Crystal & Space group & Functional & Result \\
\hline
Mg$_4$B$_6$O$_{12}$S & No. 217 & r2SCAN & unit cell volume 452.6 Å³; number of formula units Z 2; volume per atom 9.840 Å³ \\
SnTiCl$_6$ & No. 225 & LDA & unit cell volume (32 atoms) 1033 Å³ \\
LaPtNAs & No. 129 & BEEF-vdW & unit cell volume 149.3 Å³; number of formula units Z 2 \\
FeIrPtGa & No. 216 & SevenNet-0 (machine-learned potential) & unit cell volume (16 atoms) 228.8 Å³ \\